* Mn-Sn compound MnSn [P6/mmm, #191]: DFT (LDA) unit cell volume 104.0 Å³, number of formula units Z 3
* γ-TiAl: DFT-PBEsol unit cell volume 31.53 Å³, number of formula units Z 1
* LuScMn4C4 (lutetium scandium manganese carbide) [F222, #22]: MACE-MPA-0 (machine-learned potential) unit cell volume (Z = 4) 436.9 Å³, volume per atom 10.92 Å³
* Cu2Sc2STe3 [C2, #5]: PBEsol0+SOC unit cell volume (16 atoms) 361.9 Å³
* SrCaNI [R-3m, #166]: DFT (LDA) unit cell volume (hexagonal axes) 557.0 Å³, number of formula units Z 6
* TlVCl3 (thallium vanadium chloride) [Pm-3m, #221]: r²SCAN+U unit cell volume (5 atoms) 123.2 Å³, volume per atom 24.65 Å³
* KCuPO4·H2O [P2_1/c, #14]: r²SCAN+U unit cell volume 478.4 Å³, number of formula units Z 4
* Cu-Co compound Cu3Co [Fm-3m, #225]: DFT-PBE (remark: not the ground state) unit cell volume 188.9 Å³, number of atoms in the cell 16